Computed values

formula, space group, functional, result
RhPd2Cu, R3m, DFT-r2SCAN, nearest neighbours (Pd–Cu) 2.62 Å; nearest neighbours (Rh–Rh) 2.72 Å
KPb2F5, Cmcm, DFT-r2SCAN, nearest neighbours (Pb–F) 2.39 Å; nearest neighbours (K–F) 2.57 Å
MoTe4Br, P-1, r²SCAN+rVV10, nearest neighbours (Te–Te) 2.68 Å; nearest neighbours (Mo–Te) 2.73 Å; nearest neighbours (Te–Br) 2.97 Å
Pt2RhTe6, C2/m, r²SCAN+rVV10, nearest neighbours (Rh–Te) 2.64 Å; nearest neighbours (Pt–Te) 2.68 Å
Ca2Au5Si3, Cmc21, DFT-r2SCAN, nearest neighbours (Au–Si) 2.42 Å; nearest neighbours (Ca–Au) 2.97 Å; nearest neighbours (Ca–Si) 3.04 Å
Ag7Au5, C2/m, DFT-r2SCAN, nearest neighbours (Ag–Au) 2.81 Å; nearest neighbours (Au–Au) 2.82 Å; nearest neighbours (Ag–Ag) 2.84 Å
NaCeO2, I4_1/amd, r²SCAN+U, nearest neighbours (Ce–O) 2.41 Å; nearest neighbours (Na–O) 2.41 Å
Pd8ZnAl2, Immm, DFT-r2SCAN, nearest neighbours (Pd–Al) 2.56 Å; nearest neighbours (Pd–Zn) 2.62 Å
C15H16BrNO4, P2_1, r²SCAN+rVV10, nearest neighbours (H–O) 1.00 Å; nearest neighbours (C–H) 1.08 Å; nearest neighbours (C–O) 1.21 Å; nearest neighbours (C–N) 1.37 Å; nearest neighbours (C–C) 1.39 Å; nearest neighbours (C–Br) 1.90 Å
MgAu8Zn2, C2/m, DFT-r2SCAN, nearest neighbours (Au–Zn) 2.67 Å; nearest neighbours (Mg–Au) 2.79 Å
Hf4Co7Ge6, Im-3m, DFT-r2SCAN, nearest neighbours (Co–Ge) 2.42 Å; nearest neighbours (Hf–Co) 2.76 Å
CsIrF6, P-1, DFT-r2SCAN, nearest neighbours (Ir–F) 1.88 Å; nearest neighbours (Cs–F) 3.08 Å
HfCu, P4mm, DFT-r2SCAN, nearest neighbours (Cu–Cu) 2.58 Å; nearest neighbours (Hf–Cu) 2.74 Å
LaRhPtP2, P4/nmm, DFT-r2SCAN, nearest neighbours (Pt–P) 2.41 Å; nearest neighbours (Rh–P) 2.47 Å; nearest neighbours (La–P) 3.21 Å
stannite-type Cu2FeSnSe4, -, DFT-r2SCAN, nearest neighbours (Cu–Se) 2.41 Å; nearest neighbours (Fe–Se) 2.44 Å; nearest neighbours (Sn–Se) 2.60 Å
Cu2P8Se3I2, Pbcm, r²SCAN+rVV10, nearest neighbours (P–P) 2.20 Å; nearest neighbours (Cu–P) 2.21 Å; nearest neighbours (P–Se) 2.27 Å; nearest neighbours (Cu–I) 2.59 Å
W2Ir3Ga, P4/mmm, DFT-r2SCAN, nearest neighbours (Ir–Ga) 2.64 Å; nearest neighbours (W–Ir) 2.73 Å
K2PdBr2Cl4, I4/mmm, r²SCAN+rVV10, nearest neighbours (Pd–Cl) 2.33 Å; nearest neighbours (Pd–Br) 2.47 Å; nearest neighbours (K–Br) 3.48 Å
Pd5In2, Pnma, DFT-r2SCAN, nearest neighbours (Pd–In) 2.69 Å; nearest neighbours (Pd–Pd) 2.79 Å
CuS3O9, Cc, DFT-r2SCAN, nearest neighbours (S–O) 1.42 Å; nearest neighbours (Cu–O) 1.96 Å
Rb2NaAsCl6, I4/m, r²SCAN+rVV10, nearest neighbours (As–Cl) 2.49 Å; nearest neighbours (Na–Cl) 2.69 Å; nearest neighbours (Rb–Cl) 3.35 Å
C6H10BaNiO11, Cc, r²SCAN+U+rVV10, nearest neighbours (H–O) 0.98 Å; nearest neighbours (H–C) 1.09 Å; nearest neighbours (C–O) 1.25 Å; nearest neighbours (Ni–O) 2.00 Å; nearest neighbours (Ba–O) 2.71 Å
monoclinic Y2O3, -, DFT-r2SCAN, nearest neighbours (Y–O) 2.19 Å
CaAl2Ge2O8, P-3, DFT-r2SCAN, nearest neighbours (Al–O) 1.70 Å; nearest neighbours (Ge–O) 1.70 Å; nearest neighbours (Ca–O) 2.41 Å